First-principles data

1. trigonal BaMnNa2O8P2 (P-3m1, No. 164): r²SCAN+U mean spins with what they induce (Mn) 5 μB
2. cubic CuPd5Te8 (F-43m, No. 216): r²SCAN+rVV10 colour CIELAB (L*) 82, colour CIELAB (a*) -7, colour CIELAB (b*) -1, colour CIELAB (C*) 7
3. hexagonal ClHILa (P6_3mc, No. 186): r²SCAN+rVV10 rms displacement along one axis at 298 K (La) 0.101 Å, rms displacement along one axis at 298 K (H) 0.163 Å, rms displacement along one axis at 298 K (I) 0.118 Å, rms displacement along one axis at 298 K (Cl) 0.123 Å
4. orthorhombic NiSb2(110) on top of tetragonal Si3Ge(112) [diamond structure (110)]: r²SCAN+rVV10 (remark: this method failed a lab check: work of separation) work of separation 1.93 J/m²